Simulation summary

Within DFT-PBEsol, strontium scandium phosphide (SrScP) [P4/nmm] is found to have a cell volume V (6 atoms) of 162.9 Å³.
Within r²SCAN+D3(BJ), C14H24Sn2 [C2/m] is found to have a cell volume V (80 atoms) of 847.7 Å³ and a volume per atom of 10.60 Å³.
Within DFT-PBE, intermetallic Cs2Pt3Pb5 [R-3m] is found to have a unit cell volume (hexagonal axes, Z = 3) of 1236 Å³.
Zn6S2Te3Se [P1] was studied in hybrid DFT (HSE06), where its cell volume (Z = 1) equals 296.3 Å³.
La-4310 [Cmce] was studied in RPBE, where its cell volume V equals 871.1 Å³ and its number of formula units Z equals 4.
Within PET-OMat-S (machine-learned potential), intermetallic Rh2Co3 [I4/mmm] is found to have a cell volume V (10 atoms) of 122.6 Å³ and a volume per atom of 12.26 Å³.
lanthanum platinum boride (La2Pt5B2) [P4/mmm] was studied in DFT (LDA), where its volume of the conventional unit cell (Z = 1) equals 145.5 Å³.
Within revPBE, disodium ditungstate [Cmce] is found to have a unit cell volume (88 atoms) of 1393 Å³ and a volume per atom of 15.83 Å³.
lithium bismuth iodide (LiBiI4) [P2/c] was studied in r²SCAN+rVV10, where its unit-cell volume equals 447.4 Å³, its number of formula units Z equals 2 and its volume per atom equals 37.28 Å³.
Within BEEF-vdW, KHgN3O6 [R3] is found to have a volume of the conventional unit cell (hexagonal axes, 33 atoms) of 527.0 Å³.
Within DFT (r2SCAN), CrThS3 [Pnma] is found to have a unit cell volume (Z = 4) of 416.2 Å³.
Within DFT-PBEsol, TiAl3 [Cmmm] is found to have a cell volume of 127.0 Å³ and a number of formula units Z of 2.